crystal, space group, system, method, remark, result, experiment
tetragonal CsNaOsO4, I-4, -, r2SCAN shifted to the HSE06 gap, -, calculated onset above band gap 0.08 eV; onset of direct absorption at 10 per μm 2.71 eV; direct absorption at 589 nm 0.00 per μm; efficiency of an ideal solar cell 0.5 μm thick by direct absorption 6.2 %, -
tetragonal ScMnPt6, P4/mmm, -, DFT (r2SCAN), -, field gradient Vzz (Sc) -0.25 ×10²¹ V/m²; field gradient's asymmetry (Sc) 0.00; quadrupole coupling size (Sc) 1.31 MHz; highest NQR line (Sc) 0.281 MHz; field gradient Vzz (Mn) 0.07 ×10²¹ V/m²; field gradient's asymmetry (Mn) 0.00, -
"titanium nitride (100) (Fm-3m) contact to cesium peroxide (013) (Immm), fit 2", -, -, r2SCAN+rVV10 with HSE06 band edges, this method failed a lab check: a barrier's change between two metals on one substrate, electron barrier 2.44 eV; hole barrier 0.783 eV, -
Ni2In3(10-10) (P-3m1)/barium antimonate (10-12) (P-31m) junction, -, -, r2SCAN+rVV10, this method failed a lab check: work of separation, work of separation 1.41 J/m², -
trigonal ordered Zr0.5Ti1.5InN, P3m1, -, DFT (r2SCAN), -, resistivity times mean free path along worst axis 38.5 ×10⁻¹⁶ Ω m², -
Ca2LaLu, P4mm, -, WC, -, formation energy 0.07 eV per atom, -
tetragonal ordered Hf0.2Zr0.8Fe, P4/mmm, -, DFT (r2SCAN), -, states at the Fermi level 0.41 per eV per atom, -
B-niobia(100) slab, C2/c, "outermost layer O, subsurface Nb, from the bulk band edges", hybrid DFT (HSE06), -, surface ionization energy 8.72 eV, Nb2O5 (phase not stated): surface ionisation energy = 7.79 eV
inverse spinel magnesium indate, Imma, -, "AMSET without the carriers' screening of phonons (r2SCAN's bands fitted to HSE06's, with spin-orbit coupling)", -, mobility of electrons at 900 K by AMSET 21 cm²/(V s); peak power factor with electrons at 900 K by AMSET 2.8 μW/(cm K²); Seebeck coefficient with 10¹⁹ electrons per cm³ at 900 K by AMSET -254 μV/K; peak figure of merit with electrons at 900 K for an assumed lattice 0.20; mobility of electrons at 900 K by AMSET along the second-best axis 21 cm²/(V s); rate at which polar phonons scatter electrons in the pure crystal at 900 K 289.8 per ps, -
monoclinic Ag2CdGeTeSe3, Cm, -, r2SCAN+rVV10, -, distance to the next valence band 0.16 eV, -
orthorhombic gallium(III) phosphate, C2221, -, DFT (r2SCAN), -, formation energy -2.31 eV per atom, "GaPO4 (trigonal, P3121): formation enthalpy = -1413 kJ/mol, or -2.441 eV/atom"
monoclinic Cr3PdP4, Pm, -, DFT (r2SCAN), -, net magnetic moment 0.37 μB per atom, -